1. ordered Zr₀.₅Ti₁.₅CoGe (space group Pm): GGA-PBEsol unit-cell volume (8 atoms) 121.0 Å³